Computed values

[rev-vdW-DF2] RbAsCl6 (space group R-3): E_f = -1.0 eV/atom
[r²SCAN+rVV10] cesium nitrite (space group P3_121): E_f = -1.0 eV/atom; vs lab value: CsNO2 (cubic, Pm-3m): formation enthalpy -369.4 kJ/mol (298 K)
[r2SCAN meta-GGA] intermetallic Ba13Ni2Zn4 (space group Immm): E_f = 0.0 eV/atom
[r2SCAN meta-GGA] ZrRhBi (space group F-43m): E_f = -0.8 eV/atom
[PET-OMat-S (machine-learned potential)] NbWSi4 (niobium tungsten silicide) (space group Cmmm): E_f = -0.4 eV/atom
[r²SCAN+rVV10] NaWO3(OH)·H2O (space group P2_1): E_f = -1.7 eV/atom
[r2SCAN meta-GGA] AlIn7P3As2Sb3 (space group Pm): E_f = -0.3 eV/atom
[r2SCAN meta-GGA] CuAlSi2P4 (space group I-4): E_f = -0.4 eV/atom
[r²SCAN+rVV10] intermetallic K2PtBi2 (space group P4/mbm): E_f = -0.4 eV/atom
[DFT (PBE)] Cs4PtCrSe4 (cesium platinum chromium selenide) (space group Pmmn): E_f = -0.9 eV/atom
[r2SCAN meta-GGA] La3AlP (space group Cmcm): E_f = -0.8 eV/atom
[r²SCAN+D4] titanium pyroarsenate (space group C2): E_f = -1.9 eV/atom
[r2SCAN meta-GGA] YPd3H (yttrium palladium hydride) (space group P6_3/mmc): E_f = -0.8 eV/atom
[HSE06 hybrid DFT] Ba2MgF6 (barium magnesium fluoride) (space group I4/mmm): E_f = -3.9 eV/atom
[r²SCAN+rVV10] intermetallic CsKPt (space group P6_3/mmc): E_f = 0.0 eV/atom
[DFT (PBE)] zinc-blende InSb (space group F-43m): E_f = -0.1 eV/atom; vs lab value: formation enthalpy -30.5 kJ/mol, or -0.158 eV/atom (298.15 K)
[r2SCAN meta-GGA] LiTi2Co (space group Fm-3m): E_f = 0.0 eV/atom
[r2SCAN meta-GGA] intermetallic Y4Ni2CdSn (space group I4/mcm): E_f = -0.5 eV/atom
[DFT (PBE)] CePt3B (cerium platinum boride) (space group P4mm): E_f = -0.9 eV/atom
[r²SCAN+U] Sm2MnSbO7 (space group Imma): E_f = -2.8 eV/atom
[r2SCAN meta-GGA] Ca5Pt3Au2 (space group Cmcm): E_f = -0.9 eV/atom
[r2SCAN meta-GGA] Ta2Co3Si (space group P63/mmc): E_f = -0.4 eV/atom
[r²SCAN+rVV10] Zr3Al2C4 (zirconium aluminum carbide) (space group R-3m): E_f = -0.7 eV/atom
[r²SCAN+rVV10] Cs2TaO3F (space group Cmmm): E_f = -2.8 eV/atom